## Y2NI3 [C2/m]
r²SCAN+rVV10 results
energy above the hull (EAH): 45 meV/atom
cohesive energy: 4.69 eV per atom
volumetric mass density: 5.16 g/cm^3
SOC-corrected formation energy: -1.703 eV per atom

## P63/mmc MgMoN2(10-10) on I-42d ZnSiAs2(100)
r²SCAN+rVV10 results
work of interfacial separation: 1.19 J m-2
shortest film–substrate distance: 2.59 Å
interface dipole: -0.447 eV